First-principles data

Ca2Rh3PtSb4 [P-4m2] by r2SCAN -> ħω_p 4.26 eV, r.m.s. Fermi speed 5.35 ×10⁵ m/s, λ × ρ_0 15.3 ×10⁻¹⁶ Ω m², smallest intraband plasma frequency 2.81 eV, max. plasma freq. 4.82 eV, ρλ along the most favorable axis 11.7 ×10⁻¹⁶ Ω m²
La4N2Se3 [C2/c], N vacancy by r²SCAN+rVV10 with HSE06 band edges (remark: further charges may be stable) -> emission linewidth at room temperature for electron capture by the +3 charge state 0.39 eV
ordered MgSe0.5S0.5 [R-3m], lithium at the magnesium position (Li(Mg)) by r²SCAN with HSE06 band edges (remark: further charges may be stable) -> N_unpaired (q = 0) 1, N_unpaired (q = -1) 0.00
MoI3 (molybdenum(III) iodide) [P63/mcm], T = 300 K by r²SCAN+U+rVV10 -> third-order force as a percentage of the second-order force for classical thermal displacements 20, percent 4-phonon contribution to τ⁻¹ of heat-carrying phonons 22, off-diagonal contribution to lattice thermal conductivity in percent 2
Pt3SnBi5 [P31m] by r2SCAN -> magnetic moment 0.0 μB/atom
Mg3RhGa4 [C2/m] by r2SCAN -> σ_abs/V for a small spherical nanoparticle in water at λ = 400–700 nm 14 μm²/μm³, σ_abs/V for a small spherical nanoparticle in water at λ = 700–1350 nm 3.7 μm²/μm³
hexagonal C(0001)/cubic SrZrO3(100) interface by r²SCAN+rVV10 (remark: this method failed a lab check: work of separation) -> W_sep 0.43 J m⁻²
ZrRh6Au2 [Immm] by PBEsol -> calculated bandgap 0.0 eV